Pb3 Se5 Te1 Zn3 in P3m1
functional: PET-OMAD-S (machine-learned potential)
conventional cell volume (12 atoms): 361.4 Å³
volume per atom: 30.12 Å³